Calculated properties

Task: estimate the rVV10 result for InB₂N₂Sb [Cm].
Answer: volume of the unit cell 250.2 Å³, number of atoms in the cell 12 and volume per atom 20.85 Å³

Task: estimate the r²SCANh result for CaSeO₃ [P2₁/c].
Answer: volume of the unit cell (Z = 4) 281.4 Å³ and volume per atom 14.07 Å³

Task: estimate the r2SCAN meta-GGA result for K₂CuP₂O₇ [Pnma].
Answer: volume of the unit cell (Z = 4) 714.7 Å³

Task: estimate the SevenNet-l3i5 (machine-learned potential) result for Ba₂CuO₂F₂ [I4/mmm].
Answer: volume of the unit cell (14 atoms) 231.8 Å³ and volume per atom 16.56 Å³

Task: estimate the r²SCAN+rVV10 result for GeSbSe [Pnna].
Answer: volume of the unit cell (24 atoms) 712.1 Å³ and volume per atom 29.67 Å³

Q: What does DFT (PBEsol) give for Al₂Cu [P3̄m1]?
A: The volume of the unit cell is 43.31 Å³ and the number of atoms in the cell is 3.

Task: estimate the vdW-DF2 result for L21 Ni₂VSn.
Answer: volume of the unit cell (16 atoms) 239.7 Å³

Task: estimate the optB86b-vdW result for PtO₂ [R3̄m].
Answer: volume of the unit cell (hexagonal axes) 110.0 Å³, number of atoms in the cell 9 and volume per atom 12.22 Å³

Q: What does vdW-DF-cx give for CaYCo2Si [Imm2]?
A: The volume of the unit cell is 174.2 Å³, the number of atoms in the cell is 10 and the volume per atom is 17.42 Å³.

Task: estimate the r2SCAN meta-GGA result for NiAu₇ [Fm3̄m].
Answer: volume of the unit cell 534.9 Å³ and number of formula units Z 4

Q: What does MACE-MPA-0 (machine-learned potential) give for DyHg [Pm3̄m]?
A: The volume of the unit cell (2 atoms) is 51.55 Å³.

Task: estimate the r2SCAN meta-GGA result for ZnO.
Answer: volume of the unit cell (Z = 2) 47.54 Å³

Task: estimate the r²SCAN+rVV10 result for NbO₂F [P2₁].
Answer: volume of the unit cell 115.5 Å³ and number of formula units Z 2

Q: What does DFT (PBEsol) give for Hf₂ZrN₄ [C2/m]?
A: The volume of the unit cell is 183.3 Å³ and the number of formula units Z is 2.

Task: estimate the MACE-MPA-0 (machine-learned potential) result for LiZnPO₄ [I4̄].
Answer: volume of the unit cell 174.3 Å³, number of atoms in the cell 14 and volume per atom 12.45 Å³

Q: What does r2SCAN meta-GGA give for Li4IrO4 [I4/m]?
A: The volume of the unit cell (Z = 2) is 187.4 Å³ and the volume per atom is 10.41 Å³.